| Crystal | Symmetry | Method | Remark | Enthalpy of mixing ΔH_mix from the P-1 end members SrAgBr₆ and SrAgI₆ [meV per atom] |
|---|---|---|---|---|
| Ag1 Br1 I5 Sr1 | #1 | rev-vdW-DF2 | doubtful: it includes the strain energy of another functional's geometry | 9.924 |